Computed values

We ran r2SCAN+rVV10 on Mg3CdTe4 (I-42m, No. 121) and found that its magnetic moment is 0.00 μB/formula unit.

When RbCuZrS3 (Cmcm, No. 63) is calculated with PBE, the magnetic moment is 0.00 μB per formula unit.

We ran r2SCAN+rVV10 on CaIn2S4 (Cccm) and found that its magnetic moment is 0.00 μB/formula unit.

We ran r2SCAN on Mn4N3 (I4/mmm, No. 139) and found that its total spin moment per formula unit is 0.76 μB.